Simulation summary

When the Ta₄C₅ (001) surface (space group I4/m, #87) is calculated with r2SCAN, the surface energy is 1.6 J/m2. We ran r2SCAN on the GdZnSn (10-14) surface (space group P6₃/mmc, #194) and found that its surface energy is 1.0 J/m2. We ran HSE06 on the ScGeTaO₆ (100) surface (space group P4₂nm, #102) (7.0 Å slab) and found that its surface energy is 1.1 J/m2. We ran r2SCAN+rVV10 on the Al₂TeSe₂ (110) surface (space group I4₁md, #109) and found that its surface energy is 0.6 J/m2. When the (100) surface of Ca3MgHf3ZrO12 (space group P1) is calculated with r2SCAN, the surface energy is 1.4 J/m2. We ran PET-OMat-S (machine-learned potential) on the Sc₂CrF₈ (110) surface (space group C2/m, #12) (5.1 Å slab) and found that its surface energy is 0.4 J/m2. When the LaScAl₂ (110) surface (space group P4/mmm, #123) (10.0 Å slab) is calculated with PET-OMat-S (machine-learned potential), the surface energy is 0.9 J/m2. We ran r2SCAN on the (131) surface of Zr3BiN (space group Cmcm) and found that its surface energy is 1.2 J/m2. We ran r2SCAN+U on the orthorhombic lanthanum orthoferrite (120) surface (space group Pnma, #62) and found that its surface energy is 1.3 J/m2. When the Ca₅Ge₂N₆ (11-1) surface (space group C2/c, #15) is calculated with r2SCAN, the surface energy is 1.1 J/m2. We ran HSE06 on the Pt₂Pd₂Ni₅ (100) surface (space group C2/m, #12) (20.8 Å slab) (remark: doubtful: it includes the strain energy of another functional's geometry) and found that its surface energy is 1.7 J/m2. We ran r2SCAN on the (331) surface of HfNb2Re (space group Fm-3m) and found that its surface energy is 2.5 J/m2. When the MgPt₈ (110) surface (space group I4/mmm, #139) (5.9 Å slab) is calculated with PBEsol, the surface energy is 2.2 J/m2. When the (110) surface of RuRhZnSn (space group F-43m) (ending in RuRhZnSn over RuRhZnSn) is calculated with r2SCAN, the surface energy is 1.7 J/m2. When the Ti₄CoPd (101) surface (space group P4/mmm, #123) (11.4 Å slab) is calculated with r2SCAN+rVV10 (remark: doubtful: it includes the strain energy of another functional's geometry), the surface energy is 2.5 J/m2. We ran r2SCAN+rVV10 on the CuAlCOCl₄ (011) surface (space group P-1, #2) (O (out of OCl) termination above C, Cl (out of OCl) and Cu) and found that its surface energy is 0.1 J/m2. We ran r2SCAN on the SmPdCd (10-10) surface (space group P-62m, #189) and found that its surface energy is 1.2 J/m2. We ran PET-MAD-S 1.6 (machine-learned potential) on the Zn₂ZrF₈ (001) surface (space group C2/m, #12) (4.3 Å slab) and found that its surface energy is 0.3 J/m2. We ran HSE06 on the HfTa₄Ir₅ (110) surface (space group P4/mmm, #123) (4.1 Å slab) (remark: doubtful: it includes the strain energy of another functional's geometry) and found that its surface energy is 2.8 J/m2. We ran r2SCAN on the ZrNbAl₆ (112) surface (space group P4/mmm, #123) and found that its surface energy is 1.7 J/m2. We ran PBEsol on the TiNiSi-type YPdAl (001) surface (11.5 Å slab) and found that its surface energy is 1.6 J/m2. When the (42-3) surface of Sc2Hf3Pt3Cu2Sn5 (space group C2) is calculated with r2SCAN (remark: may be polar), the surface energy is 1.8 J/m2. We ran r2SCAN on the Zr₈N₇ (110) surface (space group C2/m, #12) (half a layer of N termination above 2 Zr) and found that its surface energy is 2.2 J/m2. We ran PBEsol on the NiSn (10-11) surface (space group P6/mmm, #191) (8.3 Å slab) and found that its surface energy is 1.3 J/m2.